{"compound": "Ba2BiNbO6", "space_group": "R-3", "method": "G0W0 from r2SCAN, with spin-orbit coupling where it matters, at 300 K", "m*_DOS (electrons, G0W0) [m_0]": 1.16}